Computed values

[r²SCAN+rVV10] Bi4Te3(01-15) [R-3m] with a NbB(010) [Cmcm] overlayer (remark: this method failed a lab check: work of separation): work of separation = 2.79 J/m^2
[r²SCAN and r²SCAN+rVV10] orthorhombic CsPbBr3: ion-clamped dielectric constant = 3.77, ε_ion = 7.77, optical index n = 1.94, birefringence = 0.118, sub-gap reflectivity R = 0.102, α_e = 21.1 Å³ per formula unit
[HSE06 hybrid DFT] CaLaAgSi3 (space group No. 69), point defect As_Si (site 1 of 2), 1 in 12: ΔE_sub = -0.20 eV
[r2SCAN meta-GGA] BaLaAlO4 (space group P212121): linear thermal expansion coefficient α_a at 300 K = 8.7 10⁻⁶/K, b-axis CTE at 300 K = 13.6 10⁻⁶/K, α_c(300 K) = 9.8 10⁻⁶/K